Calculated properties

- SnAg6Rb2Ge [R3m]: DFT-PBEsol theoretical band-gap energy 0.00 eV
- ZrMnCa2O6 [P21/c]: DFT-HSE06 theoretical band-gap energy 3.67 eV